Formula  Symmetry  Functional  Result
C2H8NO2P  P21/c  HSE06+D3  unit cell volume (Z = 4) 463.1 Å³
YLa2O3  P-3m1  MACE-MPA-0 (machine-learned potential)  unit cell volume (6 atoms) 95.14 Å³